Computed values

SevenNet-0 (machine-learned potential) run on rock-salt CaSe (Fm-3m, No. 225) finished: conventional cell volume (Z = 4) = 212.1 Å³, volume per atom = 26.51 Å³
PET-OMAD-S+D3(BJ) (machine-learned potential) run on In2TeSe (R3m, No. 160) finished: conventional cell volume (hexagonal axes) = 358.5 Å³, number of formula units Z = 3, volume per atom = 29.87 Å³
DFT-r2SCAN run on YMnFeO4 (P4_122, No. 91) finished: conventional cell volume (28 atoms) = 345.8 Å³
DFT-PBE run on CoCuGeSi (Pm, No. 6) finished: conventional cell volume (8 atoms) = 108.4 Å³